Simulation summary

GGA-PBE predicts that the hafnium zirconium selenide HfZrSe₄ [Pc] has a cell volume of 279.9 Å³, a number of formula units Z of 2 and a volume per atom of 23.33 Å³.
r²SCAN gives Hf₄Mn₂Fe₅Co intermetallic [C2/m] (remark: doubtful) a volume of the unit cell (Z = 2) of 351.5 Å³.
GGA-PBEsol gives Ag8In8Te7Se8Cl [C2] a volume of the unit cell (Z = 2) of 1931 Å³.
r²SCAN predicts that CaBe2Ge2-type SrPt₂As₂ has a volume of the conventional unit cell (Z = 2) of 200.3 Å³ and a volume per atom of 20.03 Å³.
r²SCAN gives Ba₅PdGaPb intermetallic [Fmmm] a volume of the unit cell (Z = 8) of 2562 Å³.
r²SCAN gives the zinc tin germanide Zn₆SnGe [Pmm2] a volume of the conventional unit cell of 139.5 Å³ and a number of formula units Z of 1.
mBEEF gives BeHgGe2N4 [C222] a unit cell volume of 259.9 Å³ and a number of atoms in the cell of 16.
HSEsol+SOC predicts that Si2CGe [P3m1] has a unit-cell volume (12 atoms) of 178.7 Å³.
PBEsol+D3(BJ) predicts that CuAsS [P-3m1] has a cell volume V of 110.0 Å³ and a number of formula units Z of 2.
GGA-PBE predicts that YAlS3 [R-3c] has a cell volume V (hexagonal axes, 30 atoms) of 589.9 Å³.
LDA gives O1-NiO2 [P-3m1] a unit cell volume of 27.67 Å³ and a number of formula units Z of 1.
r²SCAN+rVV10 gives AgIn₂AsS₂ [Cm] a unit cell volume (12 atoms) of 307.1 Å³.